- C12H12Br4CuN2 (#2): rVV10 volume of the unit cell (31 atoms) 378.6 Å³, volume per atom 12.21 Å³
- PtSc2Si2 (#12): r2SCAN cell volume 346.6 Å³, number of formula units Z 4